Formula & Symmetry & Theory & Result \\
\hline
Cu2 Hf2 In1 & P4/mbm & DFT-r2SCAN & elastic tensor component C$_{11}$ 220 GPa; elastic tensor component C$_{12}$ 68.5 GPa; elastic tensor component C$_{13}$ 125 GPa; elastic tensor component C$_{33}$ 139 GPa; elastic tensor component C$_{44}$ 95.6 GPa; elastic tensor component C$_{66}$ 81.6 GPa \\
Ca4 N8 Ta3 Ti1 & R-3m & DFT-r2SCAN & elastic tensor component C$_{11}$ 423 GPa; elastic tensor component C$_{12}$ 98.9 GPa; elastic tensor component C$_{13}$ 102 GPa; elastic tensor component C$_{33}$ 413 GPa; elastic tensor component C$_{44}$ 150 GPa; elastic tensor component C$_{14}$ -16.4 GPa \\
Cr3 O8 Zn2 & P-1 & r2SCAN+U & elastic tensor component C$_{45}$ 1.5 GPa; elastic tensor component C$_{46}$ 15.8 GPa; elastic tensor component C$_{56}$ -1.1 GPa \\
Al1 Si5 Y5 & Cmcm & DFT-r2SCAN & elastic tensor component C$_{11}$ 153 GPa; elastic tensor component C$_{12}$ 53.5 GPa; elastic tensor component C$_{13}$ 65.5 GPa; elastic tensor component C$_{22}$ 195 GPa; elastic tensor component C$_{23}$ 30.9 GPa; elastic tensor component C$_{33}$ 180 GPa \\
C$_{20}$H$_{28}$N$_{6}$O$_{6}$ & P-1 & r2SCAN+rVV10 & elastic tensor component C$_{11}$ 29.0 GPa; elastic tensor component C$_{12}$ 8.4 GPa; elastic tensor component C$_{13}$ 14.9 GPa; elastic tensor component C$_{22}$ 19.6 GPa; elastic tensor component C$_{23}$ 11.1 GPa; elastic tensor component C$_{33}$ 26.4 GPa \\
Bi1 Br1 O2 Sr1 & Cmcm & DFT-r2SCAN & elastic tensor component C$_{11}$ 107 GPa; elastic tensor component C$_{12}$ 21.0 GPa; elastic tensor component C$_{13}$ 26.3 GPa; elastic tensor component C$_{22}$ 46.4 GPa; elastic tensor component C$_{23}$ 22.5 GPa; elastic tensor component C$_{33}$ 135 GPa \\
Ga3 La4 Pt1 & Pmm2 & DFT-r2SCAN & elastic tensor component C$_{11}$ 80.9 GPa; elastic tensor component C$_{12}$ 36.7 GPa; elastic tensor component C$_{13}$ 43.8 GPa; elastic tensor component C$_{22}$ 82.6 GPa; elastic tensor component C$_{23}$ 52.7 GPa; elastic tensor component C$_{33}$ 91.3 GPa \\
Ag1 Co3 Pd2 Se8 & R3m & DFT-r2SCAN & elastic tensor component C$_{11}$ 128 GPa; elastic tensor component C$_{12}$ 68.2 GPa; elastic tensor component C$_{13}$ 82.6 GPa; elastic tensor component C$_{33}$ 137 GPa; elastic tensor component C$_{44}$ 22.2 GPa; elastic tensor component C$_{14}$ 1.7 GPa \\
Au4 Mg2 Sr3 & C2/m & DFT-r2SCAN & elastic tensor component C$_{46}$ -0.5 GPa \\
Ba2Au5Al5 & Amm2 & DFT-r2SCAN & elastic tensor component C$_{11}$ 122 GPa; elastic tensor component C$_{12}$ 50.1 GPa; elastic tensor component C$_{13}$ 58.7 GPa; elastic tensor component C$_{22}$ 130 GPa; elastic tensor component C$_{23}$ 69.8 GPa; elastic tensor component C$_{33}$ 125 GPa \\
Dy1 Li1 O8 W2 & P2/c & DFT-r2SCAN & elastic tensor component C$_{46}$ 15.8 GPa \\
CaCrP2O7 & P-1 & r2SCAN+U & elastic tensor component C$_{44}$ 30.6 GPa; elastic tensor component C$_{55}$ 38.4 GPa; elastic tensor component C$_{66}$ 51.4 GPa; elastic tensor component C$_{14}$ 4.6 GPa; elastic tensor component C$_{15}$ -31.1 GPa; elastic tensor component C$_{16}$ -3.7 GPa \\
Ag3 Hf1 Sc4 & P4/mmm & DFT-r2SCAN & elastic tensor component C$_{11}$ 124 GPa; elastic tensor component C$_{12}$ 55.9 GPa; elastic tensor component C$_{13}$ 72.7 GPa; elastic tensor component C$_{33}$ 111 GPa; elastic tensor component C$_{44}$ 51.6 GPa; elastic tensor component C$_{66}$ 31.1 GPa \\
Al3 In1 Pt2 Sc2 & Cm & DFT-r2SCAN & elastic tensor component C$_{11}$ 201 GPa; elastic tensor component C$_{12}$ 77.0 GPa; elastic tensor component C$_{13}$ 78.1 GPa; elastic tensor component C$_{22}$ 205 GPa; elastic tensor component C$_{23}$ 108 GPa; elastic tensor component C$_{33}$ 153 GPa \\
AuPSe4 & P-1 & r2SCAN+rVV10 & elastic tensor component C$_{11}$ 31.0 GPa; elastic tensor component C$_{12}$ 13.7 GPa; elastic tensor component C$_{13}$ 15.3 GPa; elastic tensor component C$_{22}$ 29.1 GPa; elastic tensor component C$_{23}$ 15.6 GPa; elastic tensor component C$_{33}$ 27.8 GPa \\
Al1 Hf4 N3 & P6$_{3}$/mmc & DFT-r2SCAN & elastic tensor component C$_{11}$ 381 GPa; elastic tensor component C$_{12}$ 122 GPa; elastic tensor component C$_{13}$ 128 GPa; elastic tensor component C$_{33}$ 331 GPa; elastic tensor component C$_{44}$ 158 GPa \\